First-principles data

Calculations on AlF6FeK (C2/c) with r2SCAN+U yield a m(Fe) of 3.50 μB.
Calculations on Mn2PdZr3 (P4/mmm) with r2SCAN meta-GGA yield a m(Mn) of 3.65 μB and a m(Pd) of -0.08 μB.
Calculations on CaCdF6Mn (P42nm) with r2SCAN+U yield a m(Mn) of 4.27 μB.
With r2SCAN+U, we obtain for FeMn2O24P6Ti3 (R3) a m(Fe) of 3.48 μB.
Calculations on AuBaCoP (P4/nmm) with r2SCAN meta-GGA yield a m(Co) of 0.68 μB.
Calculations on AuNpRbS3 (Cmcm) with r2SCAN+rVV10 yield a m(Au) of -0.04 μB and a m(Np) of 2.99 μB.
With r2SCAN+U+rVV10, we obtain for orthorhombic VO(SO4)·5H2O a m(V) of 0.73 μB.
Calculations on Rb2Ba2NpO6 (C2/m) with r2SCAN+U yield a m(Np) of 1.07 μB.